r²SCAN+rVV10 with HSE06 band edges predicts that bismuth on the tellurium site in bismuth(III) telluride (space group C2/m, #12) (site 4i at 0.43 0 0.14, in the growth that favours it most) has a ΔEf(q = +1) with the Fermi energy at the VBM of 0.46 eV and a ΔEf(q = 0) with the Fermi energy at the VBM of 0.99 eV. r²SCAN+rVV10 with HSE06 band edges gives Ho on Hf's site in HfI4 (space group C2/c) (in the growth that favours it most) (remark: further charges may be stable) a ΔEf(q = +1) with the Fermi energy at the VBM of 1.88 eV, a ΔEf(q = 0) with the Fermi energy at the VBM of 1.56 eV and a ΔEf(q = -1) with the Fermi energy at the VBM of 2.69 eV. r²SCAN with HSE06 band edges gives Ag vacancy in Ag2PO3F (space group C2/c) (site 4a at 0 0 0, in the growth that favours it most) (remark: further charges may be stable) a ΔEf(q = 0) with the Fermi energy at the VBM of 0.55 eV and a ΔEf(q = -1) with the Fermi energy at the VBM of 1.82 eV. r²SCAN+rVV10 with HSE06 band edges gives a magnesium dopant on a gallium site in ordered Ga₀.₅Al₀.₅Sb (space group I4̄2d, #122) (in the growth that favours it most) a ΔEf(q = 0) with the Fermi energy at the VBM of 0.86 eV and a ΔEf(q = -1) with the Fermi energy at the VBM of 0.88 eV. r²SCAN+rVV10 with HSE06 band edges gives a vacancy on the phosphorus sublattice in BaP₄Te₂ (space group Pnma, #62) (site 4c at 0.38 0.25 0.12, in the growth that favours it most) (remark: further charges may be stable) a ΔEf(q = +3) with the Fermi energy at the VBM of 1.10 eV, a ΔEf(q = +2) with the Fermi energy at the VBM of 1.04 eV, a ΔEf(q = +1) with the Fermi energy at the VBM of 0.38 eV, a ΔEf(q = 0) with the Fermi energy at the VBM of 1.46 eV and a ΔEf(q = -1) with the Fermi energy at the VBM of 2.42 eV. r²SCAN with HSE06 band edges predicts that interstitial Mg in Mg4ZrN4 (space group P-1) (in the growth that favours it most) (remark: further charges may be stable) has a ΔEf(q = +2) with the Fermi energy at the VBM of -1.07 eV and a ΔEf(q = +1) with the Fermi energy at the VBM of 1.00 eV. r²SCAN with HSE06 band edges gives Ta vacancy in wolframite-type GaTaO4 (space group P2/c) (in the growth that favours it most) (remark: further charges may be stable) a ΔEf(q = -3) with the Fermi energy at the VBM of 14.82 eV, a ΔEf(q = -4) with the Fermi energy at the VBM of 16.94 eV and a ΔEf(q = -5) with the Fermi energy at the VBM of 19.67 eV. r²SCAN+rVV10 with HSE06 band edges predicts that B on S's site in 2H-WS2 (space group P63/mmc) (in the growth that favours it most) has a ΔEf(q = 0) with the Fermi energy at the VBM of 3.44 eV and a ΔEf(q = -1) with the Fermi energy at the VBM of 3.54 eV.